{"formula": "CdSbSe2Cl", "sg": "Pnma", "xc": "r2SCAN+rVV10, without spin-orbit coupling, averaged at 300 K, over all directions", "direction-averaged hole mass [m_0]": 2.227}